DFT results

| crystal | space group | functional | spin polarisation of current [%] |
|---|---|---|---|
| Na2CaUTe4 | P2/m | r2SCAN+rVV10 | 100 |
| F7 K3 Li2 | P2/m, monoclinic | DFT-r2SCAN | -100 |
| Li4V3(CO3)6 | P-1 | r2SCAN+U | 100 |
| Pu1 Rb2 Te4 Zr1 | P2/m, monoclinic | r2SCAN+rVV10 | 100 |
| Ba7 Br2 O15 Ru4 | R-3m, rhombohedral | DFT-r2SCAN | 100 |